At the r²SCAN+rVV10 level, BaMgPd in Cmcm shows an interband ε2 at 0.5 eV of 44, an interband ε2 at 0.75 eV of 40, an interband ε2 at 1 eV of 38, an interband ε2 at 1.25 eV of 24, an interband ε2 at 1.5 eV of 14 and an interband ε2 at 2 eV of 8.4. According to r2SCAN, orthorhombic MoRhP in No. 62 has an interband ε2 at 0.5 eV of 38, an interband ε2 at 0.75 eV of 37, an interband ε2 at 1 eV of 39, an interband ε2 at 1.25 eV of 35, an interband ε2 at 1.5 eV of 29 and an interband ε2 at 2 eV of 29. According to r2SCAN, tetragonal Y₂RuZn in No. 123 has an interband ε2 at 3 eV of 12 and an interband ε2 at 5 eV of 9.0. At the r2SCAN level, cubic Cs₄NaU₃O₁₂ in No. 229 shows an interband ε2 at 0.5 eV of 6.6, an interband ε2 at 0.75 eV of 1.3, an interband ε2 at 1 eV of 0.78, an interband ε2 at 1.25 eV of 0.40, an interband ε2 at 1.5 eV of 0.19 and an interband ε2 at 2 eV of 0.06.